r2SCAN+rVV10 gives tetragonal HgZn4TeSe4 (I-4m2) a volume of the conventional unit cell of 494.8 Å³ and a number of atoms in the cell of 20. r2SCAN gives MgS (P63mc) a volume of the conventional unit cell of 361.3 Å³ and a number of formula units Z of 8.